Q: What does PBEsol give for GaBP2 (P-4m2) (remark: doubtful: the cell and its end members may not have kept one structure)?
A: The formation energy referenced to the F-43m phases of BP and GaP is 217.9 meV per atom.